First-principles data

formula; symmetry; theory; result
orthorhombic intermetallic PdCu3Al2; Fddd; DFT (r2SCAN); "plasma frequency 6.34 eV; vF,rms 8.55 ×10⁵ m/s; ρλ 10.9 ×10⁻¹⁶ Ω m²; minimum plasma energy ħω_p 5.52 eV; maximum plasma energy ħω_p 6.80 eV; ρλ product along the best axis 9.58 ×10⁻¹⁶ Ω m²"
hexagonal intermetallic Nb3InBi5; P6/mmm; r2SCAN+rVV10; "plasma frequency 3.02 eV; vF,rms 3.95 ×10⁵ m/s; ρλ 23.9 ×10⁻¹⁶ Ω m²; minimum plasma energy ħω_p 2.15 eV; maximum plasma energy ħω_p 3.37 eV; ρλ product along the best axis 20.1 ×10⁻¹⁶ Ω m²"
tetragonal intermetallic CaAg12; I4/mmm; DFT (r2SCAN); "plasma frequency 6.57 eV; vF,rms 10.6 ×10⁵ m/s; ρλ 12.6 ×10⁻¹⁶ Ω m²; minimum plasma energy ħω_p 6.44 eV; maximum plasma energy ħω_p 6.63 eV; ρλ product along the best axis 12.6 ×10⁻¹⁶ Ω m²"
tetragonal intermetallic Ga3Bi; P4mm; DFT (r2SCAN); "plasma frequency 7.25 eV; vF,rms 10.8 ×10⁵ m/s; ρλ 10.6 ×10⁻¹⁶ Ω m²; minimum plasma energy ħω_p 6.37 eV; maximum plasma energy ħω_p 7.66 eV; ρλ product along the best axis 9.43 ×10⁻¹⁶ Ω m²"
La3Au4Ge4; Immm; DFT (r2SCAN); "plasma frequency 2.90 eV; vF,rms 4.61 ×10⁵ m/s; ρλ 29.1 ×10⁻¹⁶ Ω m²; minimum plasma energy ħω_p 2.03 eV; maximum plasma energy ħω_p 3.25 eV; ρλ product along the best axis 22.8 ×10⁻¹⁶ Ω m²"
tetragonal cobalt iron germanide Co2FeGe; P4/mmm; DFT (r2SCAN); "plasma frequency 5.23 eV; vF,rms 7.19 ×10⁵ m/s; ρλ 14.7 ×10⁻¹⁶ Ω m²; minimum plasma energy ħω_p 5.19 eV; maximum plasma energy ħω_p 5.30 eV; ρλ product along the best axis 13.3 ×10⁻¹⁶ Ω m²"
rhombohedral HfZr3C3N; R3m; DFT (r2SCAN); "plasma frequency 4.50 eV; vF,rms 8.32 ×10⁵ m/s; ρλ 21.1 ×10⁻¹⁶ Ω m²; minimum plasma energy ħω_p 3.44 eV; maximum plasma energy ħω_p 4.94 eV; ρλ product along the best axis 17.6 ×10⁻¹⁶ Ω m²"
orthorhombic MnAlGe (manganese aluminum germanide); Amm2; DFT (r2SCAN); "plasma frequency 2.79 eV; vF,rms 4.34 ×10⁵ m/s; ρλ 30.0 ×10⁻¹⁶ Ω m²; minimum plasma energy ħω_p 2.73 eV; maximum plasma energy ħω_p 2.84 eV; ρλ product along the best axis 27.7 ×10⁻¹⁶ Ω m²"
hexagonal EuCoOS; P63mc; DFT (r2SCAN); "plasma frequency 0.62 eV; vF,rms 0.83 ×10⁵ m/s; ρλ 136 ×10⁻¹⁶ Ω m²; minimum plasma energy ħω_p 0.59 eV; maximum plasma energy ħω_p 0.68 eV; ρλ product along the best axis 126 ×10⁻¹⁶ Ω m²"
tetragonal calcium cobalt phosphide CaCo4P2; P42/mnm; DFT (r2SCAN); "plasma frequency 2.14 eV; vF,rms 1.78 ×10⁵ m/s; ρλ 21.9 ×10⁻¹⁶ Ω m²; minimum plasma energy ħω_p 1.54 eV; maximum plasma energy ħω_p 3.00 eV; ρλ product along the best axis 11.7 ×10⁻¹⁶ Ω m²"
monoclinic intermetallic Co4RhIr3; C2/m; DFT (r2SCAN); "plasma frequency 4.30 eV; vF,rms 2.89 ×10⁵ m/s; ρλ 8.46 ×10⁻¹⁶ Ω m²; minimum plasma energy ħω_p 2.48 eV; maximum plasma energy ħω_p 5.50 eV; ρλ product along the best axis 5.51 ×10⁻¹⁶ Ω m²"
orthorhombic intermetallic Nb6Mo5Cu; Immm; DFT (r2SCAN); "plasma frequency 4.57 eV; vF,rms 4.44 ×10⁵ m/s; ρλ 11.5 ×10⁻¹⁶ Ω m²; minimum plasma energy ħω_p 4.22 eV; maximum plasma energy ħω_p 4.90 eV; ρλ product along the best axis 9.94 ×10⁻¹⁶ Ω m²"
orthorhombic intermetallic LaHfCu10; Pmmm; DFT (r2SCAN); "plasma frequency 4.54 eV; vF,rms 4.35 ×10⁵ m/s; ρλ 11.1 ×10⁻¹⁶ Ω m²; minimum plasma energy ħω_p 3.71 eV; maximum plasma energy ħω_p 5.67 eV; ρλ product along the best axis 7.64 ×10⁻¹⁶ Ω m²"
orthorhombic calcium iridium silicide Ca2IrSi; Amm2; DFT (r2SCAN); "plasma frequency 3.75 eV; vF,rms 5.43 ×10⁵ m/s; ρλ 20.6 ×10⁻¹⁶ Ω m²; minimum plasma energy ħω_p 1.76 eV; maximum plasma energy ħω_p 5.82 eV; ρλ product along the best axis 9.17 ×10⁻¹⁶ Ω m²"
orthorhombic intermetallic In6SnBi2; Amm2; r2SCAN+rVV10; "plasma frequency 4.79 eV; vF,rms 7.86 ×10⁵ m/s; ρλ 18.1 ×10⁻¹⁶ Ω m²; minimum plasma energy ħω_p 4.59 eV; maximum plasma energy ħω_p 4.90 eV; ρλ product along the best axis 16.9 ×10⁻¹⁶ Ω m²"
NbNi2Zn; Fm-3m; DFT (r2SCAN); "plasma frequency 4.14 eV; vF,rms 2.92 ×10⁵ m/s; ρλ 9.08 ×10⁻¹⁶ Ω m²"
orthorhombic manganese iron germanide Mn3FeGe2; Ibam; DFT (r2SCAN); "plasma frequency 2.82 eV; vF,rms 2.48 ×10⁵ m/s; ρλ 17.3 ×10⁻¹⁶ Ω m²; minimum plasma energy ħω_p 1.22 eV; maximum plasma energy ħω_p 3.39 eV; ρλ product along the best axis 12.7 ×10⁻¹⁶ Ω m²"
tetragonal intermetallic W2CoRh; I4/mmm; DFT (r2SCAN); "plasma frequency 5.69 eV; vF,rms 5.82 ×10⁵ m/s; ρλ 9.96 ×10⁻¹⁶ Ω m²; minimum plasma energy ħω_p 4.55 eV; maximum plasma energy ħω_p 6.18 eV; ρλ product along the best axis 8.42 ×10⁻¹⁶ Ω m²"
Rb2BaTlAs2; Pmc21; r2SCAN+rVV10; "plasma frequency 1.66 eV; vF,rms 3.70 ×10⁵ m/s; ρλ 68.9 ×10⁻¹⁶ Ω m²; minimum plasma energy ħω_p 0.37 eV; maximum plasma energy ħω_p 2.26 eV; ρλ product along the best axis 36.5 ×10⁻¹⁶ Ω m²"
orthorhombic intermetallic Sr11Zn4In9; Cmmm; DFT (r2SCAN); "plasma frequency 3.32 eV; vF,rms 5.25 ×10⁵ m/s; ρλ 25.2 ×10⁻¹⁶ Ω m²; minimum plasma energy ħω_p 1.93 eV; maximum plasma energy ħω_p 4.90 eV; ρλ product along the best axis 12.5 ×10⁻¹⁶ Ω m²"
monoclinic intermetallic Ti4Mn2Ga5; P2/m; DFT (r2SCAN); "plasma frequency 1.62 eV; vF,rms 1.72 ×10⁵ m/s; ρλ 35.1 ×10⁻¹⁶ Ω m²; minimum plasma energy ħω_p 1.42 eV; maximum plasma energy ħω_p 1.86 eV; ρλ product along the best axis 27.2 ×10⁻¹⁶ Ω m²"
Pt2TiAl; Pmmn; DFT (r2SCAN); "plasma frequency 3.69 eV; vF,rms 3.60 ×10⁵ m/s; ρλ 14.2 ×10⁻¹⁶ Ω m²; minimum plasma energy ħω_p 2.83 eV; maximum plasma energy ħω_p 4.38 eV; ρλ product along the best axis 10.7 ×10⁻¹⁶ Ω m²"
orthorhombic barium manganese scandium selenide Ba2MnScSe5; Cmc21; r2SCAN+rVV10; "plasma frequency 1.12 eV; vF,rms 2.24 ×10⁵ m/s; ρλ 90.3 ×10⁻¹⁶ Ω m²; minimum plasma energy ħω_p 0.43 eV; maximum plasma energy ħω_p 1.66 eV; ρλ product along the best axis 41.3 ×10⁻¹⁶ Ω m²"
orthorhombic iron rhodium iridium oxide FeRh2IrO8; Cmmm; r2SCAN+U; "plasma frequency 1.56 eV; vF,rms 1.54 ×10⁵ m/s; ρλ 34.3 ×10⁻¹⁶ Ω m²; minimum plasma energy ħω_p 1.00 eV; maximum plasma energy ħω_p 1.96 eV; ρλ product along the best axis 24.4 ×10⁻¹⁶ Ω m²"